First-principles data

## Al2BaGe2 (001) surface [I4/mmm]
PBEsol results
surface energy: 0.6 J/m2

## AlGaAg2Se4 [I-4], N_{Se}, growth conditions giving the lowest defect formation energy
r2SCAN+rVV10 with HSE06 band edges results
remark: further charges may be stable
formation energy with Fermi level at valence band top (charge +1): 3.70 eV
formation energy with Fermi level at valence band top (charge -1): 3.38 eV

## DySeO3Cl [Pnma]
r2SCAN results
hole Frohlich coupling: 7.21
mean longitudinal polar phonon: 43 meV

## BaGaTaO5 [C2/c]
r2SCAN results
hole mass (at 6° from [101]): 2.6 m_e
hole mass (at 10° from [10−1]): 3.2 m_e
hole mass (along b): 7.4 m_e

## B6C12N7 [R-3c]
r2SCAN+rVV10 results
volume: 9 Å³/atom

## lithium hexafluorophosphate [R-3]
HSE06 results
electronic permittivity: 1.86
refractive index: 1.36
birefringence: 0.000
reflectance below the gap: 0.024
electronic polarisability: 4.55 Å³ per formula unit

## NiMgSi2 [Cmcm]
r2SCAN results
absorption of a small sphere in water (400 to 700 nm): 11 μm²/μm³
absorption of a small sphere in water (700 to 1350 nm): 3.4 μm²/μm³

## ZrCa6O8 [Fm-3m], Cu_{i}
r2SCAN, against HSE06's band edges results
defect's donor level, below the conduction-band bottom: 1.03 eV
defect's deepest level, from the nearer band edge: 1.38 eV
defect's acceptor level, above the valence-band top: 4.79 eV

## CVMo [P2/m]
PBEsol+DMFT results
largest lasting moment of a d shell in the paramagnet: 0.108 μB
largest instantaneous moment of a d shell: 1.780 μB
mass enhancement of the quasiparticles: 1.164

## Ba2NiCuP2 [P-6m2], neutral Ni vacancy, Ni-rich
r2SCAN results
defect formation energy: 0.2 eV

## AgSrBaSb [F-43m]
r2SCAN+rVV10 results
volume: 33 Å³/atom

## Ni3ZnAg2Cu9 [Cm]
PET-OMat-S (machine-learned potential) results
shear modulus (Hill average): 44.18 GPa
Young's modulus (Hill average): 119.8 GPa
Poisson's ratio (Hill average): 0.356
longitudinal speed of sound in a polycrystal: 4.666 km/s
transverse speed of sound in a polycrystal: 2.206 km/s
elastic Debye temperature: 318.0 K